Formula, Space group, Theory, Remark, Energy of Ce³⁺'s lowest 4f-5d absorption [eV], Energy of Ce³⁺'s 5d-4f emission [eV]
LaSiO₃F, No. 190, "r²SCAN+U ΔSCF, scaled to measurement", in a strongly distorted host, 4.67, 4.07